First-principles data

| Crystal | Symmetry | Theory | Volume of the unit cell [Å³] | Number of atoms in the cell | Volume per atom [Å³] |
|---|---|---|---|---|---|
| NiIn<sub>2</sub> | P-3m1 | PET-OMat-S (machine-learned potential) | 58.78 | 3 | 19.59 |
| RhPt<sub>3</sub> | Pmmm | SevenNet-l3i5 (machine-learned potential) | 61.33 | 4 | 15.33 |